{"formula": "Nb7TaLi8O24", "sg": "R3, rhombohedral", "case": "for T = 300 K", "xc": "DFT (r2SCAN)", "κL [W/mK]": 3.7, "lattice thermal conductivity without isotope scattering [W/mK]": 3.7, "lattice thermal conductivity κL for 100 nm grains [W/mK]": 3.0, "lattice thermal diffusivity (D_lat) [mm²/s]": 1.3, "isochoric heat capacity Cv [MJ/(m³ K)]": 2.97, "heat-capacity-weighted mean anharmonic linewidth relative to frequency (%)": 3.0}